First-principles data

DFT-r2SCAN gives the (001) surface of Ti2ZnGa3 (Cmmm) (ending in ZnGa2 over Ti2Ga) a work function of 4.25 eV.